First-principles data

According to DFT-HSE06, KSr₂Y₂Ge₂O₈(AsO₄) (space group #73) has a cell volume of 2285 Å³ and a number of atoms in the cell of 160.
At the DFT-r2SCAN level, VW₅Sn (space group #139) shows a volume of the unit cell (Z = 4) of 471.0 Å³.
At the DFT-r2SCAN level, SnGe₄ (space group #160) shows a unit cell volume (hexagonal axes) of 757.3 Å³ and a number of formula units Z of 6.
At the r2SCAN+SOC level, MgNb₂Pt₄Zn (space group #166) shows a cell volume V (hexagonal axes) of 385.6 Å³, a number of formula units Z of 3 and a volume per atom of 16.07 Å³.
At the DFT-PBEsol level, Rb₂AgPO₄ (space group #11) shows a unit-cell volume of 261.4 Å³ and a number of atoms in the cell of 16.
At the DFT-r2SCAN level, LuCoC (space group #131) shows a volume of the unit cell (Z = 2) of 85.50 Å³ and a volume per atom of 14.25 Å³.
At the PET-OMat-S (machine-learned potential) level, SiC₇ (space group #38) shows a unit cell volume (Z = 2) of 111.2 Å³.
At the DFT-r2SCAN level, Na₄NbO₄ (space group #121) shows a unit-cell volume (18 atoms) of 294.5 Å³ and a volume per atom of 16.36 Å³.
According to DFT-HSE06, In₃Al₃N₂As₄ (space group #156) has a unit-cell volume of 251.1 Å³ and a number of formula units Z of 1.
At the AM05 level, TmNi2B2C (space group I4/mmm) shows a conventional cell volume of 123.8 Å³ and a number of formula units Z of 2.
At the PET-MAD-S 1.6 (machine-learned potential) level, WRuO₄ (space group #65) shows a cell volume of 130.7 Å³, a number of atoms in the cell of 12 and a volume per atom of 10.89 Å³.
At the DFT-r2SCAN level, Mg₂Pt₃B (space group #212) shows a cell volume (24 atoms) of 337.7 Å³ and a volume per atom of 14.07 Å³.
According to DFT-r2SCAN, InAl₂P₃ (space group #119) has a volume of the unit cell of 265.0 Å³ and a number of formula units Z of 2.
At the DFT-HSE06 level, ordered Cd₀.₈Mg₀.₂Se₀.₂Te₀.₈ (space group #160) shows a unit cell volume (hexagonal axes) of 1011 Å³ and a number of atoms in the cell of 30.
At the DFT-PBE level, PbTiO2S (space group Pmm2) (remark: doubtful: it relaxed to a cell whose proportions differ from the given one's by over 8%) shows a conventional cell volume (5 atoms) of 85.93 Å³ and a volume per atom of 17.19 Å³.
According to DFT-PBEsol, Li₂PdH₄ (space group #139) has a cell volume (Z = 2) of 128.3 Å³.
At the MACE-MPA-0 (machine-learned potential) level, CaRu₂PAs (space group #107) shows a unit-cell volume (10 atoms) of 173.4 Å³.
According to DFT-PBEsol, BaPb₃S₄O₁₂ (space group #6) has a cell volume V (20 atoms) of 299.2 Å³.
According to r2SCAN+rVV10, Er₃O₂F₅ (space group #62) has a volume of the conventional unit cell of 490.0 Å³ and a number of formula units Z of 4.
According to r2SCAN+rVV10, C11H13NO3S (space group P-1) has a unit-cell volume of 542.9 Å³, a number of atoms in the cell of 58 and a volume per atom of 9.360 Å³.
According to DFT-r2SCAN, Ti7Ge (space group Ama2) has a unit-cell volume (Z = 16) of 2168 Å³.
At the DFT (LDA) level, Mg₂SeTe (space group #166) shows a unit cell volume (hexagonal axes) of 266.4 Å³ and a number of formula units Z of 3.
At the DFT-PBEsol level, TiTaCoAl₃ (space group #38) shows a unit-cell volume (Z = 2) of 174.4 Å³.
At the DFT-r2SCAN level, Sr₂Ta₂O₅N (space group #123) shows a unit-cell volume (Z = 1) of 131.0 Å³.
According to DFT-r2SCAN, Ba₂Mn₂O₅ (space group #5) has a conventional cell volume of 774.4 Å³ and a number of formula units Z of 6.
At the DFT-PBEsol level, Sc₂InN₃ (space group #12) shows a volume of the unit cell (Z = 4) of 279.1 Å³.
According to r2SCAN+rVV10, PbCdSiSe₄ (space group #43) has a cell volume V of 6017 Å³, a number of atoms in the cell of 224 and a volume per atom of 26.86 Å³.
At the DFT-r2SCAN level, Nd2RhGe6 (space group Amm2) shows a unit cell volume of 378.9 Å³ and a number of formula units Z of 2.
According to HISS, CuAgGa₂Se₂Te₂ (space group #1) has a unit cell volume of 207.4 Å³ and a number of formula units Z of 1.
At the DFT-r2SCAN level, MgNb₅O₁₂ (space group #5) shows a unit cell volume of 567.7 Å³ and a number of atoms in the cell of 36.
At the DFT-r2SCAN level, Pd₅SnPb (space group #123) shows a cell volume of 125.5 Å³ and a number of formula units Z of 1.
At the r2SCAN+D3(BJ) level, ReMoS3Te (space group P3m1) shows a conventional cell volume (Z = 1) of 114.8 Å³.